Computed values

## V2Pd3 in I4/mmm, Pt substituting for Pd (next to 4 Pd and 8 V), 1 in 15
DFT (PBEsol) results
density of states within about 0.4 eV of the Fermi energy: 0.953 states/eV per atom

## Ta6MoW4Ru in Imm2
MACE-MPA-0 (machine-learned potential) results
Voigt–Reuss–Hill shear modulus: 111.7 GPa
polycrystalline Young's modulus (Hill): 298.5 GPa
VRH Poisson's ratio: 0.336
longitudinal acoustic velocity (polycrystalline average): 5.231 km s⁻¹
aggregate shear-wave velocity V_S: 2.597 km s⁻¹
Debye characteristic temperature from elastic data: 338.4 K

## ZnZrIrNi in F-43m, constrained to the MgZrIrNi lattice
HSE06 hybrid DFT results
lowest Γ-point phonon frequency excluding acoustic modes (imaginary reported as negative): 136.1 cm⁻¹

## AgHg2AlTe4 in I-42m, under 3 GPa pressure
r²SCAN0 results
calculated lowest direct bandgap: 2.001 eV

## ScPtPdIn in F-43m, (110)-oriented surface, 4.6 Å thick layer
HSE06 hybrid DFT results
remark: doubtful
density of states within about 0.2 eV of the Fermi energy: 0.412 states/eV per atom

## La3Pd7Cu2 in R-3m
r2SCAN meta-GGA results
N_5d(E_F) of La in states/(eV·La atom): 0.72
N_4f(E_F) of La in states/(eV·La atom): 0.085
N_4d(E_F) of Pd in states/(eV·Pd atom): 0.18
N_3d(E_F) of Cu in states/(eV·Cu atom): 0.10

## amorphous Ge33As27Te22Se18
r²SCAN+rVV10 results
remark: a learned potential made the glass
mass density: 5.072 g cm⁻³
elastic modulus: 29.447 GPa
average atomic coordination: 2.929
mean bond distance: 2.532 angstrom
energy of formation ΔE_f: 0.010 eV per atom

## USb in Pm-3m
r²SCAN+rVV10 results
Raman efficiency of the strongest peak: 0 ×10⁻⁹ per cm per sr
spectrally integrated Raman efficiency (all bands): 0 ×10⁻⁹ per cm per sr

## C12H34Gd2N2O26P4 in P-1
r²SCAN+rVV10 results
shear modulus: 16.0 GPa
Young's modulus E: 41.0 GPa
Poisson's ratio: 0.28
ρ: 2.39 g cm⁻³
bulk modulus: 30.4 GPa
Ranganathan–Ostoja-Starzewski anisotropy index: 1.2

## potassium tetrafluoroaluminate (001) [P4/mbm] deposited on Zr3GeO8 (001) [I-42m]
r²SCAN+rVV10 with HSE06 band edges results
VBO (KAlF4 − Zr3GeO8): -0.148 eV
CBO (KAlF4 − Zr3GeO8): 3.83 eV

## Ti2Nb3Pd in P-1
r2SCAN meta-GGA results
volume scaling exponent of the magnetic moment: 4.35
bulk modulus: 151 GPa

## amorphous Sb29Ge23S24Se24
r²SCAN+rVV10 results
remark: a learned potential made the glass
harmonic vibrational heat capacity per unit mass at 500 K: 0.310 J/(g K)
harmonic vibrational heat capacity per unit mass at 600 K: 0.312 J/(g K)

## WIn2BiO8 in Cmmm
PET-MAD-S 1.6 (machine-learned potential) results
K_0: 174 GPa

## Ti6PtGa5 in Immm
r2SCAN meta-GGA results
Drude plasma frequency: 2.02 eV
√⟨v_F²⟩: 1.97 ×10⁵ m/s
bulk resistivity × electron mean free path: 26.2 ×10⁻¹⁶ Ω m²
lowest plasma frequency ω_p: 1.95 eV
maximum plasma frequency: 2.12 eV
figure of merit ρλ along the optimal transport axis: 24.1 ×10⁻¹⁶ Ω m²

## LaAuZnAs2 in P3m1
HSE06 hybrid DFT results
lowest Γ-point phonon frequency excluding acoustic modes (imaginary reported as negative): 45.93 cm⁻¹

## amorphous Sn62In38 oxide
r²SCAN+rVV10 results
remark: a learned potential made the glass
mean Z*_In: 3.37 e
mean Z*_O: -2.10 e
mean Z*_Sn: 4.09 e

## Rh2O3(II)-type Ga2O3, oxygen self-interstitial, optimal growth conditions for forming the defect
r²SCAN with HSE06 band edges results
energy of formation for net charge +2 with the electron chemical potential at the VBM: 1.92 eV
energy of formation for net charge +1 with the electron chemical potential at the VBM: 2.99 eV
energy of formation for net charge 0 with the electron chemical potential at the VBM: 4.24 eV
energy of formation for net charge -1 with the electron chemical potential at the VBM: 8.02 eV
energy of formation for net charge -2 with the electron chemical potential at the VBM: 11.10 eV

## HoMg (110) [Pm-3m] on an iridium trifluoride (01-12) [R-3c] substrate
r²SCAN+rVV10 results
shortest nearest-neighbour distance across the interface: 1.95 angstrom
interface dipole (ID): -3.52 eV

## Cu2ZnSiSSe3 in Cm, +1.6% (001) biaxial strain
r²SCAN-L results
calculated lowest direct bandgap: 0.683 eV

## W2SeS3 in Pm
r²SCAN+rVV10 results
V_zz(Se): -7.34 ×10²¹ V/m²
asymmetry parameter of the electric field gradient at Se: 0.18

## RuAsP in Pmn21
r2SCAN meta-GGA results
remark: signs depend on the cell's orientation
EO coefficient r33: -0.93 pm/V
EO coefficient r13: -0.82 pm/V
EO coefficient r23: -0.65 pm/V
EO coefficient r51: -0.42 pm/V
EO coefficient r42: -0.18 pm/V

## CsAsH2 in Cm
DFT (PBEsol) results
lowest Γ-point phonon frequency excluding acoustic modes (imaginary reported as negative): -129.5 cm⁻¹
average high-frequency dielectric constant: 4.252
n_avg (long-wavelength limit, mean over directions): 2.062

## MgHf2Pt9 in P4/mmm
r2SCAN meta-GGA results
Drude plasma frequency: 3.75 eV
√⟨v_F²⟩: 4.06 ×10⁵ m/s
bulk resistivity × electron mean free path: 16.7 ×10⁻¹⁶ Ω m²
lowest plasma frequency ω_p: 3.56 eV
maximum plasma frequency: 3.85 eV
figure of merit ρλ along the optimal transport axis: 15.7 ×10⁻¹⁶ Ω m²

## C18H26N6O10 in P-1
r²SCAN+rVV10 shifted to the HSE06 gap results
direct absorption edge (α = 1 μm⁻¹): 4.95 eV
calculated blueshift of the absorption onset from the bandgap: 0.23 eV
direct absorption edge (α = 10 μm⁻¹): 5.44 eV
direct optical absorption coefficient α at λ = 589 nm: 0.00 per μm
ideal solar cell efficiency for a 0.5 μm thick absorber with direct absorption only: 0.0 %

## YPtZn3 in Cmcm
r2SCAN meta-GGA results
worst-axis resistivity scaling figure of merit ρ_0 × λ: 13.0 ×10⁻¹⁶ Ω m²

## Nb8Al in Fmmm
DFT (PBEsol) results
K_0: 176 GPa

## La3Ir3Ga2 in Cmcm
r2SCAN meta-GGA results
Drude plasma frequency: 2.76 eV
√⟨v_F²⟩: 3.76 ×10⁵ m/s
bulk resistivity × electron mean free path: 26.3 ×10⁻¹⁶ Ω m²
lowest plasma frequency ω_p: 1.66 eV
maximum plasma frequency: 3.59 eV
figure of merit ρλ along the optimal transport axis: 15.9 ×10⁻¹⁶ Ω m²

## Nb14RuIr in Cmmm, 99Ru Mössbauer spectrum
r2SCAN meta-GGA results
isomeric shift of ruthenium referred to Ru metal: 0.01 mm/s
eQV_zz(Ru): 0.84 mm/s
V_zz(Ru): 10.9 ×10²¹ V/m²
asymmetry parameter of the electric field gradient at Ru: 0.30

## half-Heusler ZrPdPb in F-43m
r2SCAN meta-GGA results
shear modulus: 53 GPa
Young's modulus E: 138 GPa

## LiAg4Cl7 in Cm
r2SCAN meta-GGA results
V_zz(Li): 0.02 ×10²¹ V/m²

## YFe4Sn6 in I-42m, (001) surface, 9.4 Å film
BEEF-vdW results
work function φ: 4.55 eV

## BaAg2OsBr8 in P-1
r²SCAN+rVV10 results
highest spin moment in any atom-centred sphere: 1.13 μB